We ran r2SCAN+rVV10 on P-6m2 TaN(10-10)/R-3m KTbS2(10-14) (remark: this method failed a lab check: work of separation) and found that its interface separation energy is 0.76 J m⁻².
We ran DFT (r2SCAN) on IrNbTaTi (F-43m, No. 216) and found that its average volume per atom is 16.1 Å3/atom.
When N on the Se site (N_Se) in CuDy3GeSe7 (P6_3, No. 173) (site 6c at 0.09 0.57 0.75, in the growth that favours it most) is calculated with r2SCAN with HSE06 band edges (remark: further charges may be stable), the E_f(q = 0, E_F = E_VBM) is 2.99 eV and the E_f(q = -1, E_F = E_VBM) is 3.27 eV.
We ran DFT (r2SCAN) on Zn16Ni7Ti6 (Fm-3m, No. 225) and found that its net magnetization is 0.19 T and its degree of spin polarisation at the Fermi energy is 1 %.
When Ga2AgCsBr8 (P-3, No. 147) is calculated with r2SCAN+rVV10, the average volume per atom is 31.5 Å3/atom.
When Pu2SrK3O9 (Cm, No. 8) is calculated with r2SCAN+U, the shortest Pu–O distance is 1.91 Å, the shortest Sr–O distance is 2.39 Å and the shortest K–O distance is 2.79 Å.
We ran HSE06 + spin-orbit coupling on holes in Sr5SnSe6 (C2/m) and found that its peak relaxation-time-normalized power factor at 300 K is 13 ×10¹⁰ W/(m K² s), its peak relaxation-time-normalized power factor at 600 K is 16 ×10¹⁰ W/(m K² s) and its peak relaxation-time-normalized power factor at 900 K is 15 ×10¹⁰ W/(m K² s).
When Pt2ZnIn2 (Immm) is calculated with DFT (r2SCAN), the mean atoms-in-molecules (AIM) charge on Pt is -1.04 e, the mean atoms-in-molecules (AIM) charge on Zn is 0.50 e and the mean atoms-in-molecules (AIM) charge on In is 0.79 e.
We ran HSE06 + spin-orbit coupling on wurtzite-stannite HgCu2SiS4 and found that its Seebeck tensor component S_aa at 900 K without doping is -580 μV/K, its intrinsic S_bb(900 K) is -637 μV/K and its undoped c-axis Seebeck coefficient at 900 K is -660 μV/K.
We ran r2SCAN+U on V4MnNiO12 (C2, No. 5) and found that its shear modulus G is 32.1 GPa, its E-modulus is 82.1 GPa, its Poisson's ratio ν is 0.28, its density is 3.47 g/cm3, its bulk modulus is 61.6 GPa and its A^U is 0.32.
When Ru3Cr (Pm-3m, No. 221) is calculated with BEEF-vdW, the formation enthalpy is 0.10 eV/atom.
We ran r2SCAN+rVV10 on amorphous C58H42 (1.526 g/cm3) (remark: a learned potential made the glass; this method failed its lab check; its conductivities tend to be low) and found that its thermal conductivity (Allen-Feldman, 600 K) is 1.07 W/m-K.
When CaCo(AsO4)F (C2/c) is calculated with r2SCAN+U, the electric field gradient V_zz at Ca is 5.20 ×10²¹ V/m², the (V_xx − V_yy)/V_zz at the Ca site is 0.38, the magnitude of C_Q(Ca) is 5.13 MHz, the highest pure quadrupole resonance frequency of calcium is 1.08 MHz, the electric field gradient V_zz at Co is 9.23 ×10²¹ V/m² and the (V_xx − V_yy)/V_zz at the Co site is 0.62.
When SrSnSiO5 (C2/c) is calculated with GW (G0W0 from r2SCAN), the computed bandgap is 6.06 eV.
We ran DFT (r2SCAN) on Ag3Pt2La2 (C2/m, No. 12) and found that its electric field gradient V_zz at La is 4.62 ×10²¹ V/m², its magnitude of C_Q(La) is 23.0 MHz and its highest pure quadrupole resonance frequency of lanthanum is 4.76 MHz.
We ran r2SCAN+U on Co2Mn(PO4)2 (P21/c) and found that its total magnetic moment per atom is 0.00 μ_B/atom.
We ran DFT (r2SCAN) on Mg14CuCaO16 (Pmmm, No. 47) and found that its energy offset ΔE to the next same-spin valence band is 0.65 eV.
When Pb2InNpCl8 (P2/m) is calculated with r2SCAN+rVV10, the total magnetic moment per atom is 0.33 μ_B/atom.
When Cr2P5O16 (P2/c, No. 13) is calculated with r2SCAN+U, the Cr 3d electron count per atom (filled states) is 3.9, the Cr 3d-band center vs. VBM (occupied states) is -2.78 eV, the P 3p electron count per atom (filled states) is 1.0, the P 3p-band center vs. VBM (occupied states) is -6.18 eV, the O 2p electron count per atom (filled states) is 4.9 and the O 2p-band center vs. VBM (occupied states) is -3.75 eV.
When Ga2SiO4F2 (Pnma, No. 62) (at 600 K) is calculated with DFT (r2SCAN), the cutoff frequency for 50% of the phonon heat transport in 100 nm grains is 87 cm⁻¹ and the cutoff frequency for 90% of the phonon heat transport in 100 nm grains is 239 cm⁻¹.
We ran r2SCAN + spin-orbit coupling on BiLa2N (P4/nmm, No. 129) (remark: The undoped crystal's own electrons and holes change the coefficient by 10 μV/K or more up to 10²⁰ per cm³ at 300 K, up to 10²⁰ at 600 K and up to 10²¹ at 900 K, and the second set's often at heavier doping and lower temperature too. Those values, of which some even have their sign reversed, hang on the overlap, and on giving electrons and holes the same relaxation time. r2SCAN can close a real gap) and found that its intrinsic Seebeck coefficient at 300 K is -14 μV/K, its intrinsic Seebeck coefficient at 600 K is -7 μV/K and its intrinsic Seebeck coefficient at 900 K is 1 μV/K.
When SiO (Pmna, No. 53) is calculated with r2SCAN+rVV10, the density is 2.31 g/cm3, the formation energy with respect to competing phases is 435 meV per atom and the E_coh is 5.69 eV/atom. In the lab, SiO (phase not stated) shows a density of 2.18 g/cm³ (300 K).
We ran DFT (r2SCAN) on Mn3Ni7Ge2 (I4/mmm) and found that its density is 8.46 g/cm3, its formation energy with respect to competing phases is 25 meV per atom, its E_coh is 4.43 eV/atom and its Fermi-level density of states is 0.42 per eV per atom.
When PtNiSr6 (P-31c, No. 163) is calculated with DFT (r2SCAN), the N(E_F) is 0.63 per eV per atom.
When a C21H13CdNO4(100) slab (P-1, No. 2) (H (out of C2H) termination above 2 C (out of C2H) and C2OH) is calculated with r2SCAN+rVV10, the surface relaxation Δz of the outer H atoms (relative to the slab center, outward positive) is 0.69 Å.
When SnCdSbP (Cc, No. 9) is calculated with r2SCAN+rVV10, the bulk modulus is 55 GPa.
When a NiAl(110)/AlF3(10−10) stack is calculated with r2SCAN+rVV10 (remark: this method failed a lab check: a work of adhesion's change between two substrates), the work of interfacial separation per unit area is 0.19 J m⁻², the metal–substrate work of adhesion W_a (not exceeding 2σ_metal) is 0.19 J m⁻² and the angle of contact is 155 deg.
When Na2BaO (I4/mmm) is calculated with DFT-PBEsol, the ρ(300 K) for 8 nm × 8 nm wire is 24.8 μΩ·cm.
We ran r2SCAN+rVV10 on a W(110)/Ti-ended Ti2SC(0001) stack and found that its work of interfacial separation per unit area is 4.93 J m⁻², its metal–substrate work of adhesion W_a (not exceeding 2σ_metal) is 4.93 J m⁻², its angle of contact is 75.0 deg and its equilibrium interfacial distance d_0 is 2.39 Å.
When Pt on the Hf site (Pt_Hf) in amorphous Hf33.33O66.67 is calculated with hybrid DFT (HSE06) (remark: this method failed its lab check; a learned potential made the glass), the standard deviation of the thermodynamic transition level ε(+1/0) with respect to the VBM, over sites is 0.28 eV, the standard deviation of the thermodynamic transition level ε(0/-1) with respect to the VBM, over sites is 0.25 eV, the standard deviation of the thermodynamic transition level ε(-1/-2) with respect to the VBM, over sites is 0.22 eV, the standard deviation of the thermodynamic transition level ε(-2/-3) with respect to the VBM, over sites is 0.50 eV, the standard deviation of the thermodynamic transition level ε(-3/-4) with respect to the VBM, over sites is 0.41 eV and the standard deviation of the thermodynamic transition level ε(0/-2) with respect to the VBM, over sites is 0.19 eV.
We ran r2SCAN shifted to the HSE06 gap on Eu(BF4)Cl (Pmn21) and found that its zero-frequency electronic refractive index is 1.58, its electronic contribution to the dielectric constant is 2.49, its 589 nm refractive index is 1.60, its long-wavelength Δn is 0.015, its birefringence at 589 nm is 0.016 and its V-number is 50.
We ran r2SCAN+rVV10 on RhSr2BaBO2N (P4/nmm, No. 129) and found that its density is 5.91 g/cm3, its E_coh is 5.52 eV/atom and its Fermi-level density of states is 0.134 per eV per atom.